Task: estimate the r2SCAN+rVV10 result for HgCdTeSe (R3m).
Answer: magnetic moment 0.0 μB/atom

Task: estimate the HSE result for BrLuS (Pmmn).
Answer: magnetic moment 0.0 μB/atom

Q: What does r2SCAN+U give for orthorhombic CaMoO₃?
A: The magnetic moment is 0.0 μB/atom.

Q: What does r²SCAN give for As₂FeMo (Pnma)?
A: The magnetic moment is 0.0 μB/atom.

Q: What does r²SCAN give for AgHoTe₂(100) (P4̄2₁m) (3.5 Å film)?
A: The magnetic moment is 1.0 μB/atom.

Task: estimate the r2SCAN+rVV10 result for RbIn3S5 (P2/m).
Answer: magnetic moment 0.0 μB/atom

Task: estimate the r2SCAN+rVV10 result for N₄W₃ (R3̄m).
Answer: magnetic moment 0.0 μB/atom

Task: estimate the r²SCAN result for ThCr2Si2-type As₂LaNi₂.
Answer: magnetic moment 0.0 μB/atom

Task: estimate the r²SCAN result for F₁₂Rb₆Tc (P1̄).
Answer: magnetic moment 0.2 μB/atom

Task: estimate the r²SCAN result for Al₃Fe₂Rh (P4/mmm).
Answer: magnetic moment 0.0 μB/atom

Q: What does r²SCAN give for Co2Ir6Ni (Fmmm)?
A: The magnetic moment is 0.5 μB/atom.

Task: estimate the HISS result for AgNi₃ (Pmm2) (remark: doubtful: the cell isn't fully relaxed).
Answer: magnetic moment 0.8 μB/atom

Q: What does r²SCAN give for Ba₂Fe₃O₈Y (P4/mmm)?
A: The magnetic moment is 0.0 μB/atom.

Q: What does r²SCAN give for ScFe (C2/m) (remark: the magnetic order is undecided)?
A: The magnetic moment is 0.8 μB/atom.

Task: estimate the r2SCAN+U result for O₆V₂Zr (Pbcn).
Answer: magnetic moment 0.2 μB/atom

Q: What does HSE give for Co₃Pd₂Pt(100) (C2/m) (10.9 Å film)?
A: The magnetic moment is 1.2 μB/atom.

Task: estimate the r2SCAN+rVV10 result for Ce₃Cs₃PbTe₈ (R3̄m).
Answer: magnetic moment 0.1 μB/atom

Q: What does r²SCAN give for Pd2MnIn (Fm-3m) (remark: the magnetic order is undecided)?
A: The magnetic moment is 1.1 μB/atom.

Task: estimate the r²SCAN result for Be₂Ge₂ScTi (P3̄m1).
Answer: magnetic moment 0.0 μB/atom

Q: What does r2SCANh give for In₁₆O₄₈SbSc₁₅ (R3)?
A: The magnetic moment is 0.0 μB/atom.

Task: estimate the r²SCAN result for CoMgRhTi (F4̄3m).
Answer: magnetic moment 0.0 μB/atom

Task: estimate the r²SCAN result for Co₂InTi₂ (Cmmm).
Answer: magnetic moment 0.0 μB/atom

Q: What does r²SCAN give for F₈KNa₂Zr (P2/m)?
A: The magnetic moment is 0.0 μB/atom.

Task: estimate the r2SCAN+rVV10 result for MnSe₆Ti₂Tl₂ (C2/m).
Answer: magnetic moment 0.5 μB/atom